Within r²SCAN+rVV10, K2CuCl3F in Amm2, no. 38 is found to have an energy above the convex hull of 52 meV per atom, an atomisation energy per atom of 3.41 eV per atom and a theoretical density of 2.59 g cm⁻³.

Within r²SCAN+rVV10, K2SnI2Br2 in C2/m, no. 12 is found to have an energy above the convex hull of 49 meV per atom, an atomisation energy per atom of 2.90 eV per atom, a theoretical density of 3.68 g cm⁻³ and a formation energy with SOC of -1.295 eV per atom.

NiPS3 (nickel phosphorus trisulfide) in R-3, no. 148 was studied in r²SCAN+rVV10, where its energy above the convex hull equals 0.0 meV per atom, its atomisation energy per atom equals 3.96 eV per atom and its theoretical density equals 3.33 g cm⁻³.

Within r2SCAN meta-GGA, Ra2ScAmO6 in Fm-3m is found to have an energy above the convex hull of 0.0 meV per atom, an atomisation energy per atom of 5.77 eV per atom, a theoretical density of 8.92 g cm⁻³ and a formation energy with SOC of -3.199 eV per atom.

Within r²SCAN+U, MgThNpO6 in P-31c, no. 163 is found to have an energy above the convex hull of 67 meV per atom and a theoretical density of 7.74 g cm⁻³.

Within r²SCAN+rVV10, TlBr3 (thallium(III) bromide) in R-3, no. 148 is found to have an energy above the convex hull of 0.0 meV per atom, an atomisation energy per atom of 2.28 eV per atom, a theoretical density of 5.76 g cm⁻³ and a formation energy with SOC of -0.561 eV per atom. In experiments on TlBr3 (phase not stated), the formation enthalpy is -250 kJ/mol, or -0.648 eV/atom (298.15 K).

Ti3O5(SO3) in P1, no. 1 was studied in r²SCAN+U, where its energy above the convex hull equals 128 meV per atom and its theoretical density equals 3.26 g cm⁻³.

Within r²SCAN+rVV10, BaSr3Zr4Se12 in Pm, no. 6 is found to have an energy above the convex hull of 0.0 meV per atom, an atomisation energy per atom of 5.13 eV per atom and a theoretical density of 5.44 g cm⁻³.

Within r²SCAN+U, NiVSbO6 in P-31c, no. 163 is found to have an energy above the convex hull of 144 meV per atom, a theoretical density of 5.67 g cm⁻³ and a formation energy with SOC of -1.715 eV per atom.

Cs2As2OF10 in P2_1/m, no. 11 was studied in r2SCAN meta-GGA, where its energy above the convex hull equals 3 meV per atom, its atomisation energy per atom equals 3.81 eV per atom and its theoretical density equals 3.91 g cm⁻³.

RaGa2Se4 in Cccm, no. 66 was studied in r²SCAN+rVV10, where its energy above the convex hull equals 0.0 meV per atom, its atomisation energy per atom equals 3.89 eV per atom, its theoretical density equals 5.39 g cm⁻³ and its formation energy with SOC equals -1.243 eV per atom.

Within r2SCAN meta-GGA, Ba4MgAu in P2_1/m, no. 11 is found to have an energy above the convex hull of 58 meV per atom, an atomisation energy per atom of 2.47 eV per atom, a theoretical density of 4.62 g cm⁻³ and a formation energy with SOC of -0.258 eV per atom.

RbCu2ICl2 in P2_1/m, no. 11 was studied in r²SCAN+rVV10, where its energy above the convex hull equals 0.0 meV per atom, its atomisation energy per atom equals 3.25 eV per atom, its theoretical density equals 4.42 g cm⁻³ and its formation energy with SOC equals -1.049 eV per atom.

Within r²SCAN+rVV10, C13H16N4O7 in P-1 is found to have an energy above the convex hull of 194 meV per atom, an atomisation energy per atom of 4.85 eV per atom and a theoretical density of 1.59 g cm⁻³.

Within r2SCAN meta-GGA, RbNa2SnF8 in P2/m, no. 10 is found to have an energy above the convex hull of 24 meV per atom, an atomisation energy per atom of 3.80 eV per atom, a theoretical density of 3.43 g cm⁻³ and a formation energy with SOC of -2.697 eV per atom.

Within r²SCAN+U, Sr7Mn4O12 in P21/c is found to have an energy above the convex hull of 31 meV per atom and a theoretical density of 5.06 g cm⁻³.

Within r²SCAN+rVV10, Rb2Sn2SbP in P3m1 is found to have an energy above the convex hull of 31 meV per atom, an atomisation energy per atom of 2.90 eV per atom, a theoretical density of 4.50 g cm⁻³ and a formation energy with SOC of -0.405 eV per atom.

Rb2NaTl3Cl6 in C2/m, no. 12 was studied in r²SCAN+rVV10, where its energy above the convex hull equals 37 meV per atom, its atomisation energy per atom equals 3.17 eV per atom, its theoretical density equals 4.53 g cm⁻³ and its formation energy with SOC equals -1.645 eV per atom.

PtSeS in P2_1/m, no. 11 was studied in r²SCAN+rVV10, where its energy above the convex hull equals 8 meV per atom, its atomisation energy per atom equals 4.40 eV per atom, its theoretical density equals 8.43 g cm⁻³ and its formation energy with SOC equals -0.433 eV per atom.